Calculations on Pu2Br4Cl in R-3m with hybrid DFT (HSE06) yield a computed electronic band gap of 0.00 eV. With hybrid DFT (HSE06), we obtain for Gd6PoO12 in R-3 a computed smallest direct gap of 2.73 eV and a computed band gap in the presence of spin-orbit coupling of 2.59 eV. With WC, we obtain for TiCo2Pt in P4/mmm a total magnetic moment per atom of 0.00 μB/atom. Calculations on La4CO3 in Cmmm with DFT (r2SCAN) yield a reflectivity at 450 nm of 15 %, a reflectivity at 550 nm of 25 %, a reflectivity at 633 nm of 28 % and a reflectivity at 650 nm of 28 %.